* KNaGa2Bi2Sb6 in Pmn21, temperature: 300, mass of: Bi, mass: 121.8: Boltzmann equation in r²SCAN+rVV10, with Bi's mass set to 121.8 directionally averaged κL at 300 K from the r2SCAN phonon BTE with one element's mass altered 0.90 W/m·K, r2SCAN Boltzmann-transport lattice thermal conductivity κl along the best-conducting direction at 300 K after mass substitution on one element 1.78 W/m·K, κ_lat along the lowest-conductivity axis (T = 300 K, BTE, r²SCAN, mass of one atomic species changed) 0.44 W/m·K, lattice thermal conductivity anisotropy κ_max/κ_min at 300 K with one element's mass changed (BTE, r2SCAN) 4.07, isotopically pure average lattice thermal conductivity at 300 K (r2SCAN, BTE, one element's mass changed) 0.91 W/m·K, average frequency-normalised phonon broadening at 300 K from Boltzmann transport in r2SCAN with a modified mass for one element 2.78 %
* CdAsP in I2₁2₁2₁, temperature: 300, mass of: Cd, mass: 65.4: Boltzmann equation in r²SCAN, with Cd's mass set to 65.4 directionally averaged κL at 300 K from the r2SCAN phonon BTE with one element's mass altered 5.37 W/m·K, r2SCAN Boltzmann-transport lattice thermal conductivity κl along the best-conducting direction at 300 K after mass substitution on one element 7.55 W/m·K, κ_lat along the lowest-conductivity axis (T = 300 K, BTE, r²SCAN, mass of one atomic species changed) 3.90 W/m·K, lattice thermal conductivity anisotropy κ_max/κ_min at 300 K with one element's mass changed (BTE, r2SCAN) 1.94, isotopically pure average lattice thermal conductivity at 300 K (r2SCAN, BTE, one element's mass changed) 5.41 W/m·K, average frequency-normalised phonon broadening at 300 K from Boltzmann transport in r2SCAN with a modified mass for one element 1.52 %